First-principles data

We ran SevenNet-0 (machine-learned potential) on O2Sr (space group C2/c, No. 15) and found that its unit-cell volume (12 atoms) is 184.7 Å³. We ran r2SCAN meta-GGA on IIrO6Rb (space group P312, No. 149) and found that its cell volume V (9 atoms) is 150.5 Å³. When rock-salt LiBr (space group Fm-3m) is calculated with rSCAN, the volume of the conventional unit cell (Z = 4) is 165.2 Å³. We ran DFT (PBEsol) on CHf4N5Zr2 (space group C2/m, No. 12) and found that its unit-cell volume is 280.5 Å³ and its number of atoms in the cell is 24. We ran r2SCAN meta-GGA on Pd2SnSr (space group Pnma, No. 62) and found that its unit cell volume (Z = 4) is 363.7 Å³ and its volume per atom is 22.73 Å³. We ran MACE-MPA-0 (machine-learned potential) on Ga3Ir2NiTi3 (space group P-62m, No. 189) and found that its cell volume (Z = 1) is 132.7 Å³ and its volume per atom is 14.75 Å³. When C4H5LiO6 (space group P2_1, No. 4) is calculated with r2SCAN+rVV10, the unit-cell volume (32 atoms) is 291.5 Å³. When CuLaSb (space group P6_3/mmc, No. 194) is calculated with PET-MAD-S 1.6 (machine-learned potential), the cell volume V (12 atoms) is 297.9 Å³. When Hf3AlB8 (space group P6/mmm) is calculated with r2SCAN meta-GGA, the conventional cell volume (12 atoms) is 114.7 Å³ and the volume per atom is 9.560 Å³. When Al3C2N (space group R-3m) is calculated with r2SCAN meta-GGA, the conventional cell volume (hexagonal axes) is 806.4 Å³, the number of formula units Z is 12 and the volume per atom is 11.20 Å³. We ran r2SCAN meta-GGA on Ba2IrNaO6 (space group Fm-3m, No. 225) and found that its unit cell volume is 567.2 Å³, its number of formula units Z is 4 and its volume per atom is 14.18 Å³. When ClHfLu2N3 (space group P-6m2, No. 187) is calculated with r2SCAN+rVV10, the unit cell volume is 110.2 Å³, the number of formula units Z is 1 and the volume per atom is 15.75 Å³. When TaRuCoZn (space group F-43m) is calculated with OFR2, the volume of the unit cell is 215.3 Å³ and the number of atoms in the cell is 16. We ran DFT (PBEsol) on ScNbO4 (space group I41/a) and found that its conventional cell volume (24 atoms) is 257.7 Å³. We ran vdW-DF3-opt1 on Ge2S2SeTe (space group P3m1, No. 156) and found that its volume of the conventional unit cell is 131.7 Å³ and its number of formula units Z is 1. When Li8Mg7O16Rb8Ti (space group P1, No. 1) is calculated with r2SCAN meta-GGA, the volume of the conventional unit cell (Z = 1) is 580.4 Å³.